DFT results

Calculations on Ni3Sn in P63/mmc (+0.8% biaxial strain in the (0001) plane) with r²SCAN yield an out-of-plane strain ε_⊥ for the (0001) orientation of -0.587 %.
With r2SCAN+rVV10 shifted to the HSE06 gap, we obtain for C30H22N6 in P-1 a theoretical optical absorption onset relative to E_g of 0.00 eV, a direct-transition absorption onset at α = 10 × 10⁴ cm⁻¹ of 1.68 eV, a direct optical absorption coefficient α at λ = 589 nm of 0.00 per μm and an ideal PCE at 0.5 μm absorber thickness (direct transitions only) of 18.1 %.
With r2SCAN with spin-orbit coupling, we obtain for BeZnSi2As4 in I-4 a signed inversion gap at the r2SCAN level (positive if normal, negative if inverted) of 1.35 eV.
Calculations on Hf6CoSi2 in P-62m with r²SCAN yield a theoretical band gap in the presence of spin-orbit coupling of 0.00 eV.
With r²SCAN, we obtain for La2MgAl in Fm-3m an orbital-resolved DOS at E_F for La 5d (eV⁻¹ per La atom) of 1.06, an orbital-resolved DOS at E_F for La 4f (eV⁻¹ per La atom) of 0.095 and an orbital-resolved DOS at E_F for Al 3p (eV⁻¹ per Al atom) of 0.25.
With r²SCAN, we obtain for NaCl-type indium monoarsenide a formation enthalpy of -0.15 eV atom⁻¹. Experimentally, InAs (F-43m) has a formation enthalpy of -58.6 kJ/mol (298 K).
With HSE06, we obtain for a vacant O site (Va_O) in Dy2O3 (dysprosium sesquioxide) in Ia-3 a luminescence band width at 300 K for capture of a hole by the defect with charge +1 of 0.60 eV.
With r²SCAN, we obtain for Ti3Pd12Ag in P4/mmm a hyperbolic window width of 0.00 eV and a mean interband ε″ (800–2500 nm) of 32.